formula & symmetry & system & expt. & functional & remark & result \\
\hline
LaY3Mg4 & P4/mmm & - & - & r²SCAN & - & nearest neighbours (Y–Mg) 3.30 Å; nearest neighbours (La–Mg) 3.38 Å \\
Ba$_{4}$ZnSn & C2/c, #15 & - & - & r²SCAN & - & density 4.34 g/cm³ \\
calcium thiocyanate & C2/c, #15 & self-localized electron & - & r²SCAN & - & trapping energy 0.67 eV; level below conduction band 2.56 eV; distortion energy 1.89 eV; hopping barrier 0.67 eV \\
Ra$_{2}$GdPaO$_{6}$ & Fm$\bar{3}$m, #225 & - & - & HSE & - & calculated least direct gap 5.41 eV; calculated band gap with spin-orbit coupling 5.09 eV \\
amorphous 81.7SiO$_{2}$–18.3Al$_{2}$O$_{3}$ (mol%) & - & - & - & r²SCAN & a learned potential made the glass & static dielectric constant 4.61 \\
ordered Cd$_{1.5}$Zn$_{3.5}$Cl$_{8}$ & Pm, #6 & - & - & r²SCAN+rVV10 & - & energy above competing phases 34 meV/atom \\
Ti$_{3}$FeCo$_{2}$ & P$\bar{3}$m1, #164 & - & - & r²SCAN & - & elastic constant (C11) 270 GPa; elastic constant (C12) 91.1 GPa; elastic constant (C13) 94.7 GPa; elastic constant (C33) 266 GPa; elastic constant (C44) 93.2 GPa; elastic constant (C14) 5.9 GPa \\
Ba$_{4}$Cu$_{2}$Sc$_{2}$O$_{9}$ & Fmmm, #69 & - & - & r²SCAN & - & elastic constant (C44) 36.5 GPa; elastic constant (C55) 25.3 GPa; elastic constant (C66) 61.7 GPa \\
HfTa2Ru & Immm & - & - & r²SCAN & - & plasma frequency 5.37 eV; rms Fermi velocity 6.54 ×10⁵ m/s; resistivity times mean free path 11.6 ×10⁻¹⁶ Ω m²; lowest plasma frequency 3.89 eV; highest plasma frequency 6.06 eV; resistivity times mean free path along best axis 9.29 ×10⁻¹⁶ Ω m² \\
NZP-type RbTi$_{2}$(PO$_{4}$)$_{3}$ & - & - & bulk modulus = 104 GPa (R-3c, single crystal, high-pressure single-crystal XRD) & optB88-vdW & - & bulk modulus 118 GPa \\
Ni$_{2}$ZnAl$_{2}$ & P4/mbm, #127 & - & - & r²SCAN & - & colour CIELAB (L*) 81; colour CIELAB (a*) 0.00; colour CIELAB (b*) 3; colour CIELAB (C*) 3 \\
SrMgZnP$_{2}$ & P3m1, #156 & - & - & r²SCAN+rVV10 & - & net magnetic moment 0.00 μB per atom \\